Simulation summary

DFT-HSE06 gives a C_i center in Si2N2O glass (remark: this method missed its lab check in oxides; a learned potential made the glass; only 2 of 6 sites gave a value) a standard deviation over sites of the vertical charge transition level above the VBM, charge 0 to +1 of 0.26 eV. DFT-HSE06 predicts that a Tl_Si center in SiO2 glass (remark: this method missed its lab check; a learned potential made the glass; HSE06 spreads holes too much in silica; often inside a band) has a standard deviation over sites of the vertical charge transition level above the VBM, charge -1 to -2 of 0.33 eV. DFT-HSE06 predicts that an Os_Ta center in Ta2O5 glass (remark: this method missed its lab check; a learned potential made the glass) has a standard deviation over sites of the vertical charge transition level above the VBM, charge +1 to 0 of 0.41 eV, a standard deviation over sites of the vertical charge transition level above the VBM, charge 0 to +1 of 0.28 eV, a standard deviation over sites of the vertical charge transition level above the VBM, charge 0 to -1 of 0.16 eV, a standard deviation over sites of the vertical charge transition level above the VBM, charge -1 to 0 of 0.31 eV, a standard deviation over sites of the vertical charge transition level above the VBM, charge -1 to -2 of 0.08 eV and a standard deviation over sites of the vertical charge transition level above the VBM, charge -2 to -1 of 0.32 eV.